tetragonal ordered Ba0.5Sr0.5TiO3 [P4mm, tetragonal] / GGA-PBEsol / unit cell volume: 122.3 Å³ / number of atoms in the cell: 10